According to r2SCAN, Ba3 Ca1 (Cmmm, No. 65) has a ρ(300 K) of 52 micro-ohm cm.
At the r2SCAN+U level, Li6CoO4 (P42/nmc) (at 300 K) shows a phonon frequency at which cumulative κ_lat reaches 50% of the total of 96 1/cm and a phonon frequency at which cumulative κ_lat reaches 90% of the total of 305 1/cm.
At the r2SCAN level, Au2 Cu1 Y3 (P-3m1, No. 164) shows an average Bader volume per Y atom of 16.0 Å^3, an average Bader volume per Cu atom of 23.9 Å^3 and an average Bader volume per Au atom of 31.3 Å^3.
According to r2SCAN, HfTiBiAs (P-6m2) has a dNN(Ti–As) of 2.56 Å, a dNN(Hf–As) of 2.65 Å, a dNN(Ti–Bi) of 2.92 Å and a dNN(Hf–Bi) of 2.99 Å.
According to r2SCAN, a (001) film of LaRuSn (about 10 Å thick (on the ordered crystal's own axes), with Ce for the outermost La) has a N(E) within ~0.2 eV of EF of 0.870 states/eV per atom.
According to r2SCAN+U, Ni2 O14 P4 Si1 (C2/c, No. 15) (remark: without LO-TO splitting) has a maximum zone-center phonon frequency (no LO-TO splitting) of 1273 1/cm.
According to r2SCAN, C3 Hf2 Mo2 (C2/m, No. 12) (remark: metallic, and in good metals electrons carry most of the heat) has a K/μ of 1.72, a speed of sound (longitudinal) of 6.02 km s⁻¹, a transverse acoustic velocity of 3.44 km s⁻¹, a mean sound speed of 3.83 km s⁻¹, a TD of 488 K and a κph,min of 1.3 W/(m K).
According to r2SCAN+rVV10, Cl6 In1 K2 Na1 (P21/c, No. 14) has a specific isochoric heat capacity cv at T = 298 K of 0.555 J/(g K).
According to r2SCAN, the (0001) surface plane of Al2 C2 Cr3 Ti1 (P3m1, No. 156) (Al termination above Cr and C and, on the other side, Ti termination above C) has an average surface energy of 2.34 J m⁻² and a mean tensile surface stress τ (in-plane average) of 1.3 N/m.
At the HSE06 level, Ba1 Ge1 Sn3 (Cm, No. 8) shows a computed Eg of 0.0 eV.
According to r2SCAN, Al3 C3 Er1 (P63/mmc, No. 194) has a Bader partial charge averaged over Er sites of 1.77 e, a Bader partial charge averaged over Al sites of 2.34 e and a Bader partial charge averaged over C sites of -2.94 e.
At the PBEsol level, Ag2 Sr1 Zr1 (P4/mmm, No. 123) shows a B0 of 62 GPa.
According to r2SCAN, Al1 Ir1 Th1 (P-62m, No. 189) has an absorptive part of the interband relative permittivity at 0.5 eV of 78, an absorptive part of the interband relative permittivity at 0.75 eV of 52, an absorptive part of the interband relative permittivity at 1 eV of 35, an absorptive part of the interband relative permittivity at 1.25 eV of 31, an absorptive part of the interband relative permittivity at 1.5 eV of 24 and an absorptive part of the interband relative permittivity at 2 eV of 20.
At the r2SCAN level, CrNb2O3 (P4/mmm) shows an average volume per atom of 12 Å³ per atom.
At the r2SCAN+rVV10 level, Nb1 S4 W1 (Pm, No. 6) shows a ΔHf of -1.1 eV per atom.
At the r2SCAN level, a disordered solid solution of MnGa0.5Ir0.5 (P4/mmm, No. 123) shows an average sphere-integrated spin moment magnitude per Mn atom of 3.73 Bohr magnetons.